Calculations on AgPtF6 in C2/m with r2SCAN yield an Ag-projected spin moment magnitude from a calculation with spin-orbit coupling of 0.45 μ_B.
With r2SCAN, we obtain for Pt3Pd12Co in P4/mmm, No. 123 a Co-projected spin moment magnitude from a calculation with spin-orbit coupling of 2.35 μ_B, a Pt-projected spin moment magnitude from a calculation with spin-orbit coupling of 0.26 μ_B and a net μ_spin (SOC) of 6.22 μB per formula unit.
With r2SCAN, we obtain for V2RuIr in Immm a V-projected spin moment magnitude from a calculation with spin-orbit coupling of 0.72 μ_B.
With r²SCAN+U, we obtain for PbMo(BO3)2 in R-3 a Mo-projected spin moment magnitude from a calculation with spin-orbit coupling of 1.17 μ_B and a net μ_spin (SOC) of 1.99 μB per formula unit.
Calculations on WVTi in P3m1, No. 156 with r2SCAN yield a Ti-projected spin moment magnitude from a calculation with spin-orbit coupling of 0.34 μ_B, a V-projected spin moment magnitude from a calculation with spin-orbit coupling of 1.05 μ_B and a W-projected spin moment magnitude from a calculation with spin-orbit coupling of 0.16 μ_B.
Calculations on Na2FeAtO6 in P21/c with r²SCAN+U yield a Fe-projected spin moment magnitude from a calculation with spin-orbit coupling of 3.90 μ_B.
Calculations on CsNpV2O8 in C2/m with r²SCAN+U yield a Np-projected spin moment magnitude from a calculation with spin-orbit coupling of 1.63 μ_B and a net μ_spin (SOC) of 1.88 μB per formula unit.
With r2SCAN, we obtain for FeTaGe in P-62m, No. 189 a Fe-projected spin moment magnitude from a calculation with spin-orbit coupling of 2.26 μ_B.
Calculations on Pb2NpO5 in Immm with r2SCAN yield a Np-projected spin moment magnitude from a calculation with spin-orbit coupling of 0.96 μ_B.
Calculations on PuK2Br6 in C2/m, No. 12 with r²SCAN+rVV10 yield a Pu-projected spin moment magnitude from a calculation with spin-orbit coupling of 3.81 μ_B and a net μ_spin (SOC) of 3.87 μB per formula unit.
With r2SCAN, we obtain for CmHSe in P-6m2 a Cm spin moment magnitude (with SOC) of 6.12 μ_B.
Calculations on U3FeNa4N8 in C2/m, No. 12 with r2SCAN yield a Fe-projected spin moment magnitude from a calculation with spin-orbit coupling of 3.30 μ_B.
With r2SCAN, we obtain for UGd2S5 in Pnma, No. 62 a Gd-projected spin moment magnitude from a calculation with spin-orbit coupling of 6.96 μ_B, a U-projected spin moment magnitude from a calculation with spin-orbit coupling of 1.72 μ_B and a net μ_spin (SOC) of 1.88 μB per formula unit.
With r²SCAN+rVV10, we obtain for UIn3Y3Se8 in R-3m, No. 166 a U-projected spin moment magnitude from a calculation with spin-orbit coupling of 1.85 μ_B.
With r²SCAN+rVV10, we obtain for CeLiTeSe in R3m, No. 160 a Ce-projected spin moment magnitude from a calculation with spin-orbit coupling of 1.01 μ_B.
With r2SCAN, we obtain for Cu2PtNi6 in C2/m, No. 12 a Ni-projected spin moment magnitude from a calculation with spin-orbit coupling of 0.73 μ_B, a Pt-projected spin moment magnitude from a calculation with spin-orbit coupling of 0.24 μ_B and a net μ_spin (SOC) of 4.25 μB per formula unit.